DFT results

Calculations on V6TcRh in I4/mmm with r2SCAN meta-GGA yield a total magnetic moment of 0.00 μB per formula unit.

With DFT (PBE), we obtain for Ni$_{6}$Y$_{3}$Si$_{2}$ in Im$\bar{3}$m a total magnetic moment of 0.00 μB per formula unit.

Calculations on NiFe$_{2}$B$_{2}$ in P2/m with r2SCAN meta-GGA (remark: another spin order may be lower) yield a total magnetic moment of 5.07 μB per formula unit.

Calculations on InZnLi$_{3}$Si$_{2}$ in I2$_{1}$2$_{1}$2$_{1}$ with r2SCAN+rVV10 yield a total magnetic moment of 0.00 μB per formula unit.

With DFT (PBE), we obtain for OsMgB in Fddd a total magnetic moment of 0.00 μB per formula unit.

With r2SCAN meta-GGA, we obtain for Si$_{5}$P$_{4}$ in I$\bar{4}$ a total magnetic moment of 0.00 μB per formula unit.

Calculations on Sn$_{3}$Cu$_{7}$Co$_{2}$ in Imm2 with r2SCAN meta-GGA (remark: another spin order may be lower) yield a total magnetic moment of 2.43 μB per formula unit.

With DFT (PBEsol), we obtain for L11 NiCu in R-3m (remark: doubtful) a total magnetic moment of 0.17 μB per formula unit.

With r2SCAN meta-GGA, we obtain for Cu$_{3}$BiO$_{6}$ in Cmmm a total magnetic moment of 4.0 μB per formula unit.

With r2SCAN meta-GGA, we obtain for CsTe$_{3}$I in C2 a total magnetic moment of 0.00 μB per formula unit.

Calculations on Al$_{6}$AcLa in P$\bar{6}$m2 with r2SCAN meta-GGA yield a total magnetic moment of 0.00 μB per formula unit.

Calculations on Co$_{23}$B$_{6}$ in Fm$\bar{3}$m with r2SCAN meta-GGA yield a total magnetic moment of 34.59 μB per formula unit.

Calculations on TiCoNa2O4 in P2/c, no. 13 with r2SCAN+U yield a total magnetic moment of 0.00 μB per formula unit.

With DFT (PBEsol), we obtain for FeLaO$_{3}$ in Pm$\bar{3}$m (remark: another spin order may be lower) a total magnetic moment of 2.78 μB per formula unit.

Calculations on Zr$_{3}$YKCs$_{8}$Sb$_{4}$As$_{4}$ in C2 with r2SCAN meta-GGA yield a total magnetic moment of 0.00 μB per formula unit.

With r2SCAN meta-GGA, we obtain for Zn$_{3}$Ba$_{3}$N$_{4}$ in Pmmm a total magnetic moment of 0.26 μB per formula unit.

With r2SCAN+D3, we obtain for LiCl·6H$_{2}$O in C2 a total magnetic moment of 0.00 μB per formula unit.

With DFT (PBEsol), we obtain for FeNi$_{3}$ in R$\bar{3}$m a total magnetic moment of 4.35 μB per formula unit.

With r2SCAN meta-GGA, we obtain for PtLa$_{3}$ in Pnma a total magnetic moment of 0.00 μB per formula unit.

Calculations on In3AlSe6 in Pm with r2SCAN+rVV10 yield a total magnetic moment of 0.00 μB per formula unit.

With r2SCAN meta-GGA, we obtain for Ir$_{2}$Th$_{2}$O$_{7}$ in Fd$\bar{3}$m a total magnetic moment of 0.00 μB per formula unit.

With r2SCAN+rVV10, we obtain for AgSrTeCl in P4/nmm a total magnetic moment of 0.00 μB per formula unit.

With DFT (PBEsol), we obtain for TiMn7In in Imm2 (remark: doubtful; another spin order may be lower) a total magnetic moment of 3.59 μB per formula unit.

Calculations on Mo$_{2}$ThGe$_{2}$C in P4/mbm with r2SCAN+rVV10 yield a total magnetic moment of 0.00 μB per formula unit.

Calculations on SnCu$_{2}$Mg in P6$_{3}$/mmc with r2SCAN meta-GGA yield a total magnetic moment of 0.00 μB per formula unit.

Calculations on Rb2Zr21O6N18 in P-62m with r2SCAN meta-GGA yield a total magnetic moment of 0.00 μB per formula unit.

Calculations on ZnNiSr$_{2}$ in R3m with r2SCAN+rVV10 yield a total magnetic moment of 0.00 μB per formula unit.

Calculations on Na2Si2S5 in Cmcm with r2SCAN meta-GGA yield a total magnetic moment of 0.00 μB per formula unit.

Calculations on ReNb$_{3}$ in Fm$\bar{3}$m with r2SCAN meta-GGA yield a total magnetic moment of 0.00 μB per formula unit.

With revPBE, we obtain for PdCo$_{3}$Fe$_{4}$ in P4/mmm (remark: another spin order may be lower) a total magnetic moment of 17.10 μB per formula unit.

With r2SCAN+rVV10, we obtain for K2S in P63/mmc a total magnetic moment of 0.00 μB per formula unit.

With DFT-LDA, we obtain for FeSc$_{3}$C$_{4}$ in Immm a total magnetic moment of 0.43 μB per formula unit.